Within DFT (r2SCAN), the 189Os Mössbauer spectrum of rhombohedral barium ruthenium osmium oxide (Ba2RuOsO6) (space group R-3m) is found to have an average Mössbauer isomer shift with respect to the iridium-189 source of 0.07 mm/s.

Within DFT (r2SCAN), the 189Os Mössbauer spectrum of Hf6Os7Al16 (space group Fm-3m) is found to have an average Mössbauer isomer shift with respect to the iridium-189 source of -0.54 mm/s.